Compound & Functional & Remark & Result & measured \\
\hline
Cmcm BaPd(010) on F-43m NbFeSb(110) & r2SCAN+rVV10 & this method failed a lab check: work of separation & work of separation W_sep 1.54 J m-2 & - \\
film of Pt(100) on hexagonal Si3N4(10-10), fit 3 & r2SCAN+rVV10 & this method failed a lab check: work of separation & work of separation W_sep 2.96 J m-2 & - \\
Fm-3m Al(111) on Pnma GeSe(100) & r2SCAN+rVV10 & this method failed a lab check: work of separation & work of separation W_sep 0.587 J m-2 & - \\
film of CoPt(001) on SrMg(100) & r2SCAN+rVV10 & - & work of separation W_sep 3.35 J m-2; minimum interfacial distance 2.51 Å; V_CPD 1.78 eV & - \\
R3m MoS2(0001) on Fd-3m Ge(111) & r2SCAN+rVV10 & - & work of separation W_sep 0.462 J m-2; minimum interfacial distance 2.75 Å; dipole-induced potential shift at the interface 0.218 eV & - \\
Im-3m Cr(100) on R-3m Bi(01-12) & r2SCAN+rVV10 & - & work of separation W_sep 1.88 J m-2; minimum interfacial distance 2.81 Å; V_CPD -0.29 eV & - \\
Fm-3m Ag(100) on Pnnm PtGe2(101) & r2SCAN+rVV10 & - & work of separation W_sep 1.97 J m-2; minimum interfacial distance 2.70 Å & - \\
film of SrTiO3(100) on AgAuF4(100) & r2SCAN+rVV10 & - & work of separation W_sep 0.97 J m-2; minimum interfacial distance 2.32 Å & - \\
film of YOF(0001) on cubic GeTe(111) & r2SCAN+rVV10 & - & work of separation W_sep 0.21 J m-2; minimum interfacial distance 2.80 Å; dipole-induced potential shift at the interface -0.09 eV & - \\
film of LaNi2(100) on Cu(100), fit 2 & r2SCAN+rVV10 & - & work of separation W_sep 3.15 J m-2; minimum interfacial distance 2.47 Å; V_CPD -1.13 eV & - \\
P63/mmc AuSn(10-11) on P4/mmm Sr2Nb5O9(001) & r2SCAN+rVV10 & - & work of separation W_sep 1.27 J m-2; minimum interfacial distance 2.42 Å & - \\
film of AlGaAs2(100) [zincblende (110)] on ferroelectric orthorhombic HfO2(110) & r2SCAN+rVV10 & - & work of separation W_sep 1.36 J m-2; minimum interfacial distance 1.78 Å; dipole-induced potential shift at the interface 2.01 eV & - \\
film of ZnSe(110) on Na2O(110) & r2SCAN+rVV10 & - & work of separation W_sep 1.34 J m-2; minimum interfacial distance 1.99 Å; dipole-induced potential shift at the interface 3.30 eV & - \\
film of monoclinic BiVO4(010) on MgSc2S4(100) & r2SCAN+rVV10 & - & work of separation W_sep 1.18 J m-2; minimum interfacial distance 1.96 Å; dipole-induced potential shift at the interface -1.32 eV & - \\
film of MnPt(110) on NiSi2(110) & r2SCAN+rVV10 & - & work of separation W_sep 3.39 J m-2; minimum interfacial distance 2.38 Å; V_CPD 0.01 eV & - \\
film of CoSn(0001) on MoP2(010) & r2SCAN+rVV10 & - & work of separation W_sep 2.87 J m-2; minimum interfacial distance 2.09 Å; V_CPD -0.199 eV & - \\
film of Cu(100) on ZnSiN2(010) & r2SCAN+rVV10 & this method failed a lab check: work of separation & work of separation W_sep 2.06 J m-2 & - \\
film of ZnSnF6(01-12) on Ca2SnO4(010) & r2SCAN+rVV10 & - & work of separation W_sep 1.31 J m-2; minimum interfacial distance 1.88 Å; dipole-induced potential shift at the interface 3.67 eV & - \\
film of CaZn2As2(0001) on GaAs(111)B & r2SCAN+rVV10 & - & work of separation W_sep 1.42 J m-2; minimum interfacial distance 2.44 Å; dipole-induced potential shift at the interface 0.32 eV & - \\
Fm-3m LaBi(100) on Fm-3m Cu(100), fit 2 & r2SCAN+rVV10 & - & work of separation W_sep 1.68 J m-2; minimum interfacial distance 2.66 Å; V_CPD -0.816 eV & - \\
P63/m LaBr3(10-10) on F-43m BN(111)B & r2SCAN+rVV10 & - & work of separation W_sep 0.07 J m-2; minimum interfacial distance 2.13 Å; dipole-induced potential shift at the interface -1.34 eV & - \\
Au(111) in contact with C49-structured TiSi2(010) & r2SCAN+rVV10 & - & work of separation W_sep 2.57 J m-2; adhesion work (no more than twice the surface energy of the metal) 2.45 J m-2; contact angle (CA) 0 °; interface distance d_int 2.00 Å & - \\
Pm-3m MgAu(110) on Cmcm NaAlF4(010) & r2SCAN+rVV10 & this method failed a lab check: work of separation & work of separation W_sep 0.334 J m-2 & - \\
Ag(111) in contact with baddeleyite-structured ZrO2(111) & r2SCAN+rVV10 & this method failed a lab check: a work of adhesion's change between two substrates & work of separation W_sep 0.68 J m-2; adhesion work (no more than twice the surface energy of the metal) 0.68 J m-2; contact angle (CA) 117 ° & Ag on ZrO2: work of adhesion = 0.43 J/m² (liquid metal) \\
film of SrSn2As2(0001) on Cu(111) & r2SCAN+rVV10 & - & work of separation W_sep 1.37 J m-2; minimum interfacial distance 2.71 Å; V_CPD -1.01 eV & - \\
film of RbCl(100) on InI(010), fit 2 & r2SCAN+rVV10 & - & work of separation W_sep 0.200 J m-2; minimum interfacial distance 3.37 Å; dipole-induced potential shift at the interface -0.447 eV & - \\
film of TiO(001) on ZrSi2(010), fit 2 & r2SCAN+rVV10 & - & work of separation W_sep 3.19 J m-2; minimum interfacial distance 2.50 Å; V_CPD -2.51 eV & - \\
Ir(001) in contact with CaTiO3(001) & r2SCAN+rVV10 & this method failed a lab check: a work of adhesion's change between two substrates & work of separation W_sep 1.34 J m-2; adhesion work (no more than twice the surface energy of the metal) 1.34 J m-2; contact angle (CA) 128 ° & - \\
film of Sr3Sn2O7(100) on tetragonal BaTiO3(100) & r2SCAN+rVV10 & - & work of separation W_sep 3.00 J m-2; minimum interfacial distance 1.93 Å; dipole-induced potential shift at the interface -2.68 eV & - \\
film of Ta5N6(10-12) on SrSb2O6(10-11) & r2SCAN+rVV10 & this method failed a lab check: work of separation & work of separation W_sep 2.84 J m-2 & - \\
Cr(110) in contact with Ta2O5(111) & r2SCAN+rVV10 & this method failed a lab check: a work of adhesion's change between two substrates & work of separation W_sep 1.86 J m-2; adhesion work (no more than twice the surface energy of the metal) 1.86 J m-2; contact angle (CA) 114 ° & - \\
NiAl(110) in contact with Ni2B(101) & r2SCAN+rVV10 & - & work of separation W_sep 4.09 J m-2; adhesion work (no more than twice the surface energy of the metal) 4.00 J m-2; contact angle (CA) 0 °; interface distance d_int 1.72 Å & - \\